HSE06+D3 run on ThOSe (thorium oxide selenide) (space group #129) finished: unit cell volume = 110.0 Å³, number of atoms in the cell = 6
LDA run on In₂PN (space group #115) finished: conventional cell volume (Z = 1) = 77.44 Å³